First-principles data

r²SCAN+rVV10 with HSE06 band edges predicts that a Hf2S(0001)/AgYTe2(001) Schottky contact (remark: this method failed a lab check: a barrier's change between two metals on one substrate) has a φBn of 0.317 eV and a φBp of 1.12 eV.

HSE06 gives BaInTeI (#160) a calculated band gap of 2.31 eV.

r²SCAN gives Cr4GaAl (#123) a Cr-3d N(EF) per eV per Cr atom of 0.23, a Ga-4s N(EF) per eV per Ga atom of 0.006, a Ga-4p N(EF) per eV per Ga atom of 0.024 and an Al-3p N(EF) per eV per Al atom of 0.019.

r²SCAN+rVV10 gives Ba2SbH (R-3m) a modulus of rigidity (G) of 11 GPa and a modulus of elasticity in tension of 29 GPa.

r²SCAN predicts that Zr5MoRh4 (#123) has an interband part of Im ε(ω) at a photon energy of 0.5 eV of 72, an interband part of Im ε(ω) at a photon energy of 0.75 eV of 51, an interband part of Im ε(ω) at a photon energy of 1 eV of 38, an interband part of Im ε(ω) at a photon energy of 1.25 eV of 31, an interband part of Im ε(ω) at a photon energy of 1.5 eV of 24 and an interband part of Im ε(ω) at a photon energy of 2 eV of 17.

r²SCAN+rVV10 predicts that the W(110)/rock salt-structured MgO(001) interface (remark: this method failed a lab check: a work of adhesion's change between two substrates) has a work of interfacial separation per unit area of 0.89 J/m², a work of adhesion (limited to the metal's work of cohesion) of 0.89 J/m² and a Young contact angle θY of 140 degrees.

r²SCAN predicts that Hf3Ir2Zn3 (P-62m) has an enthalpy of formation of -0.58 eV/atom.

r²SCAN predicts that ScIrGaAl4 (P4/mmm) has a L* value of 76, a CIELAB a* of 0.00, a b* (CIELAB color) of 1 and a CIELAB chroma C* of 1.

r²SCAN+SOC gives Na2MnSn2S6 (#12) a magnetic anisotropy constant K of 0.016 MJ/m³ and a magnetocrystalline anisotropy energy of 0.025 meV per magnetic atom.

HSE06+BSE gives C2H6N10O2 (P-1) (-2% biaxial strain in the (001) plane) a binding energy of the lowest zero-momentum exciton of 1.635 eV, a lowest dipole-allowed exciton energy of 3.481 eV and a n at 589 nm including e–h interaction of 1.913.

r²SCAN predicts that V4SbSe8 (#119) has a Drude plasma frequency of 1.86 eV, an RMS Fermi velocity of 3.59 ×10⁵ m/s, a figure of merit ρ0λ of 61.4 ×10⁻¹⁶ Ω m², a ħω_p,min of 1.85 eV, a largest principal plasma frequency of 1.87 eV and a ρ0λ along the best axis of 56.9 ×10⁻¹⁶ Ω m².

r²SCAN predicts that Ba8RhPdPt2 (Cmmm) has a C44 of 11.0 GPa, a C55 of 10.4 GPa and a C66 of 8.8 GPa.

r²SCAN gives CaP (P-6m2) a frequency of the most intense Raman mode of 332 cm^-1, an area % of the strongest Raman peak of 97, a Raman efficiency dS/dΩ of the most intense line of 33000 ×10⁻⁹ per cm per sr, a spectrally integrated Raman efficiency (all bands) of 34000 ×10⁻⁹ per cm per sr and an average ion-clamped dielectric constant of 7.53.

r²SCAN predicts that ScZr6Zn2 (C2/m) has a R at λ = 450 nm of 56 %, a R at λ = 550 nm of 56 %, a R at λ = 633 nm of 59 % and a R at λ = 650 nm of 59 %.

PBEsol+DMFT gives La2Rh4CoAs3 (#115) a max. long-lived d moment (PM state) of 1.745 μ_B and a highest instantaneous on-site magnetic moment of the d electrons of 1.940 μ_B.

HSE06 predicts that Ba2CaMoO6 (#225) has a calculated minimum direct band gap of 3.51 eV.

the study of adsorption in HSE06 (starting from r²SCAN's structures) predicts that the LaB2C (0001) surface (#166) has a HSE06-calculated oxygen adsorption energy ΔE_O of -1.753 eV.

r²SCAN predicts that ScPt3Ga2 (#194) has an atomic volume of 16.0 Å³ per atom.

r²SCAN+rVV10 with HSE06 band edges gives C2/c PrNbO4(110) on Fm-3m CaF2(111), fit 2 (remark: 4f levels left out) a valence band offset (PrNbO4 relative to CaF2) of 3.13 eV and a conduction band offset (PrNbO4 relative to CaF2) of -1.12 eV.

r²SCAN+rVV10 with HSE06 band edges gives Sn on Bi's site in Sm3Au3Bi4 (I-43d) (in the growth that favours it most) a ΔEf(q = 0) with the Fermi energy at the VBM of 0.51 eV and a ΔEf(q = -1) with the Fermi energy at the VBM of 0.59 eV.

r²SCAN gives Pb substituting for Sn (site 3 of 4) in La3Ru2Sn7 (P2/m) (1 in 14) a substitution energy E_sub of 0.47 eV.

SevenNet-0 (machine-learned potential) predicts that Cu2HgPbS4 (#121) (at 1 GPa) has a minimum optical phonon frequency ω_min at the Γ point (imaginary modes negative) of 35.92 cm^-1.

r²SCAN+rVV10 predicts that WTeSe (#12) (at a temperature of 300 K) has a median heat-carrier MFP of 57 nm, a thermal-conductivity-weighted median phonon group velocity of 2.2 km s⁻¹ and a median τph (heat carriers) of 20 ps.

MS-B86bl predicts that Ca3S2Se (#164) has an atomic volume of 25.1 Å³ per atom.